Calculated properties

1. Sc4Rh3Au (Pmmm): r²SCAN unit-cell volume 138.2 Å³, number of atoms in the cell 8